1. olivine-type Mg2SiS4 (space group Pnma): r2SCAN meta-GGA average phonon frequency of the Mg atoms 223 1/cm, average phonon frequency of the Si atoms 396 1/cm, average phonon frequency of the S atoms 255 1/cm
2. monoclinic Co1 O6 Ti1 Y2 (space group P2_1/c): r2SCAN+U average phonon frequency of the Y atoms 177 1/cm, average phonon frequency of the Co atoms 215 1/cm, average phonon frequency of the Ti atoms 323 1/cm, average phonon frequency of the O atoms 417 1/cm
3. triclinic C3H5N9 (space group P-1): r2SCAN+rVV10 average phonon frequency of the C atoms 932 1/cm, average phonon frequency of the H atoms 1695 1/cm, average phonon frequency of the N atoms 724 1/cm
4. monoclinic Bi1 O4 Y1 (space group C2/c): r2SCAN meta-GGA average phonon frequency of the Y atoms 183 1/cm, average phonon frequency of the Bi atoms 146 1/cm, average phonon frequency of the O atoms 407 1/cm
5. cubic Au1 Ba2 O6 Y1 (space group Fm-3m): r2SCAN meta-GGA average phonon frequency of the Ba atoms 98 1/cm, average phonon frequency of the Y atoms 208 1/cm, average phonon frequency of the Au atoms 211 1/cm, average phonon frequency of the O atoms 386 1/cm
6. SrGe2O5 (space group C2/c): r2SCAN meta-GGA mean vibrational frequency 385 1/cm, θD (from mean phonon frequency) 739 K, zero-point vibrational energy 71.7 meV/atom, specific heat cv at 298 K 0.471 kJ/(kg K)
7. tetragonal potassium tetrafluorozincate (space group I4/mmm): r2SCAN meta-GGA average phonon frequency of the K atoms 131 1/cm, average phonon frequency of the Zn atoms 202 1/cm, average phonon frequency of the F atoms 237 1/cm
8. trigonal As2 Mg1 Zn2 (space group P-3m1): r2SCAN meta-GGA average phonon frequency of the Mg atoms 161 1/cm, average phonon frequency of the Zn atoms 131 1/cm, average phonon frequency of the As atoms 153 1/cm
9. monoclinic Cl3 O8 Rb3 S2 Sn2 (space group C2/m): r2SCAN meta-GGA average phonon frequency of the Rb atoms 73 1/cm, average phonon frequency of the Sn atoms 102 1/cm, average phonon frequency of the S atoms 671 1/cm, average phonon frequency of the Cl atoms 123 1/cm, average phonon frequency of the O atoms 488 1/cm